When Nb9VO25 [I-4] is calculated with DFT (r2SCAN), the total spin moment is 0.00 μB per formula unit.
When ilmenite-type BiNaO3 is calculated with r2SCAN+rVV10, the total spin moment is 0.00 μB per formula unit.
When Hf5Ni21Pt5Te10 [I4, #79] is calculated with DFT (r2SCAN), the total spin moment is 0.00 μB per formula unit.
When LiV2O4 [Fd-3m] is calculated with DFT (r2SCAN), the total spin moment is 3.00 μB per formula unit.